DFT results

crystal	symmetry	functional	result
hafnium silicate	P-42₁m	PBE	unit-cell volume (Z = 2) 123.4 Å³
ordered W₀.₂₅Mo₀.₇₅O₃	Pm	rVV10	conventional cell volume (16 atoms) 206.3 Å³
Bi2 O6 Te1	P2₁/c	r²SCANh	volume of the conventional unit cell (Z = 2) 236.5 Å³; volume per atom 13.14 Å³
In1 Li4 Na2 Sb1	R-3m	MACE-MPA-0 (machine-learned potential)	unit-cell volume (hexagonal axes) 503.2 Å³; number of atoms in the cell 24; volume per atom 20.97 Å³
Cl1 La1 S4 Sc2	P4/mmm	PBE	conventional cell volume (8 atoms) 230.8 Å³
B4 Ni2 Ta1	Immm	PBEsol	cell volume (14 atoms) 118.9 Å³
NaCeP2Se6	P21/c	revPBE+D3	unit cell volume (Z = 4) 952.4 Å³
ordered Mg₀.₅Zn₀.₅Te	Pmn2₁	HSE06	cell volume 250.1 Å³; number of atoms in the cell 8